Computed values

Calculations on BaMg$_2$AgGe (I4mm) with r2SCAN meta-GGA yield a worst-axis ρ$_{0λ}$ of 19.8 ×10⁻¹⁶ Ω m².